Calculated properties

| compound | symmetry | functional | static birefringence Δn (HSE06, IPA) | HSE06 independent-particle refractive index in the long-wavelength limit |
|---|---|---|---|---|
| ZnAl2Te4 (zinc aluminum telluride) | No. 112 | HSE06 with independent particles, at long wavelengths | 0.004 | 2.63 |
| Sr6HfO8 | Fm-3m | HSE06 with independent particles, at long wavelengths | 0.000 | 1.78 |